First-principles data

[r2SCANh] Sc₂MoO₆ (P4₂/mnm, tetragonal): net magnetic moment = 0.00 μB/atom
[r²SCAN] pyrochlore In₂Ru₂O₇: net magnetic moment = 0.00 μB/atom
[GGA-PBEsol] Lu₂Ti₄Ga₃N₃ (Cmcm, orthorhombic): net magnetic moment = 0.00 μB/atom
[r²SCAN] SrAcFeO₄ (I4mm, tetragonal), moments aligned ↑↑↓: net magnetic moment = 0.24 μB/atom
[r²SCAN] Y₄NS₂ (R3̄m, rhombohedral): net magnetic moment = 0.00 μB/atom
[MS-PBEl] BaTi₂InO₆ (Cm, monoclinic): net magnetic moment = 0.10 μB/atom
[r²SCAN] UTc₂Ni (I4/mmm, tetragonal) (remark: the magnetic order is undecided): net magnetic moment = 0.00 μB/atom
[r2SCAN+rVV10] Ir₂NiAg₂ (R3̄m, rhombohedral): net magnetic moment = 0.13 μB/atom
[r²SCAN] Sr₂YSnN₃ (P4₂/mcm, tetragonal): net magnetic moment = 0.00 μB/atom
[r²SCAN] GaCr₅Se₈ (F4̄3m, cubic): net magnetic moment = 1.21 μB/atom
[r²SCAN] Y3Mg3Co (Fd-3m): net magnetic moment = 0.00 μB/atom
[r2SCAN+rVV10] AlSbO₃ (R3̄, rhombohedral): net magnetic moment = 0.00 μB/atom
[r²SCAN] Cr2Ir (Fd-3m): net magnetic moment = 0.00 μB/atom
[r²SCAN] V₂FePt₆ (P6̄2m, hexagonal): net magnetic moment = 0.00 μB/atom
[r²SCAN] ErMo₁₅C₈ (Cm, monoclinic) (remark: 4f moments left out): net magnetic moment = 0.00 μB/atom
[r2SCAN+rVV10] Ba3InN (C2/m): net magnetic moment = 0.00 μB/atom
[r²SCAN] HfV₂Mn₃ (P4/mmm, tetragonal): net magnetic moment = 0.54 μB/atom
[HSE] Ga₂ZrSn₄O₁₃ (P2/m, monoclinic): net magnetic moment = 0.00 μB/atom
[GGA-PBEsol] Mg2Eu, (10-10) film, about 11 Å thick, with Ca for the outermost Eu: net magnetic moment = 1.22 μB/atom
[r2SCAN+U] CrSbO₄ (I4₁md, tetragonal): net magnetic moment = 0.00 μB/atom
[r²SCAN] Ca3NiGe3 (C2/m): net magnetic moment = 0.00 μB/atom
[rVV10] Fe₂BiNbO₆ (R3, rhombohedral): net magnetic moment = 0.80 μB/atom
[r2SCAN+rVV10] Pr₄BBr₅ (C2/m, monoclinic) (remark: 4f moments left out): net magnetic moment = 0.00 μB/atom
[r²SCAN] TiV₂MoO₆ (R3, rhombohedral), biaxially strained by +1.2% in the (112̄0) plane (remark: doubtful): net magnetic moment = 0.20 μB/atom